DFT results

Formula; Symmetry; Theory; Remark; Total spin moment [μB per formula unit]
CoNi3Pt2; C2/m; r²SCAN; -; 4.98
MnRuP2; Pmc2_1; GGA-PBE; -; 0.28
TlPb3Se4; Pm-3m; r²SCAN; -; 0.00
MgScAlO4; P2_1/m; r2SCAN+rVV10; -; 0.00
PrMg2Zn4; I4/mmm; r²SCAN; 4f moments left out; 0.00
EuMn2P2; P-3m1; r²SCAN; -; 0.00
potassium ferrite (KFeO2); Pbca; HSEsol; in its own antiferromagnetic order; 0.00
GdFeB2; Pnma; r²SCAN; -; 5.94